Calculated properties

With r²SCAN, we obtain for Pd8CuAuIn6 in I4/mmm a unit cell volume of 538.9 Å³ and a number of atoms in the cell of 32.
With r²SCAN+rVV10, we obtain for VAuO3 in #12 a conventional cell volume (Z = 4) of 282.0 Å³.
Calculations on VMgO2 in #166 with r²SCAN+U yield a unit cell volume (hexagonal axes) of 115.9 Å³ and a number of formula units Z of 3.
Calculations on ZnCaSSe in #160 with PET-MAD-S 1.6 (machine-learned potential) yield a unit cell volume (hexagonal axes) of 322.3 Å³ and a number of atoms in the cell of 12.
Calculations on AlTlSe2 in #12 with HSE06+D3 yield a unit cell volume of 444.5 Å³ and a number of formula units Z of 4.
Calculations on AlCu4W in #65 with r²SCAN yield a unit cell volume of 152.6 Å³, a number of formula units Z of 2 and a volume per atom of 12.71 Å³.
Calculations on Mo2GaN in P63/mmc with PBEsol yield a unit cell volume of 99.92 Å³ and a number of formula units Z of 2.
Calculations on AgCuNi12Rh2 in #65 with r²SCAN yield a unit cell volume (Z = 2) of 369.0 Å³ and a volume per atom of 11.53 Å³.
Calculations on AlNiGe in #216 with mBEEF yield a volume of the conventional unit cell of 172.2 Å³ and a number of formula units Z of 4.
Calculations on Nowotny–Juza lithium zinc nitride with PET-OMAD-S (machine-learned potential) yield a conventional cell volume (Z = 4) of 114.4 Å³.
Calculations on Al5Te6 in #12 with MACE-MPA-0 (machine-learned potential) yield a conventional cell volume (Z = 2) of 575.5 Å³.
With r²SCAN, we obtain for CuAg3In2 in P1 a cell volume V (Z = 1) of 107.6 Å³.
With r²SCAN+rVV10, we obtain for Co2ClI5 in Amm2 a volume of the unit cell of 495.9 Å³ and a number of atoms in the cell of 16.
Calculations on V4Zn5 in I4/mmm with r²SCAN yield a volume of the unit cell of 247.1 Å³ and a number of atoms in the cell of 18.
With r²SCAN, we obtain for Sn3Th3Sr2C in #193 a cell volume V (18 atoms) of 522.9 Å³.
Calculations on ZnCN2 in I-42d with LDA yield a cell volume of 401.0 Å³ and a number of formula units Z of 8.
Calculations on SrCu2Si in P63/mmc with r²SCAN+SOC yield a unit cell volume (8 atoms) of 156.2 Å³.
With r²SCAN+rVV10, we obtain for CrMnCs2O4 in #82 a cell volume (Z = 2) of 292.2 Å³ and a volume per atom of 18.26 Å³.
Calculations on MgNi5As2 in I4/mmm with r²SCAN yield a unit cell volume of 199.2 Å³ and a number of atoms in the cell of 16.
Calculations on TaLi6Se4Br3 in #146 with r²SCAN yield a unit cell volume (hexagonal axes) of 1056 Å³ and a number of formula units Z of 3.
Calculations on Sn2TeSe2S4 in #5 with r²SCAN+D3(BJ) yield a unit cell volume of 447.7 Å³ and a number of formula units Z of 2.
With PBEsol, we obtain for Sr2Ba2AsSbBr2 in #10 a unit cell volume (8 atoms) of 293.4 Å³.
With PET-OMAD-S (machine-learned potential), we obtain for InScN2 in #59 a unit-cell volume of 94.79 Å³, a number of formula units Z of 2 and a volume per atom of 11.85 Å³.
Calculations on Co3Cu3Sn2 in R-3m with SevenNet-l3i5 (machine-learned potential) yield a cell volume (hexagonal axes) of 325.5 Å³ and a number of atoms in the cell of 24.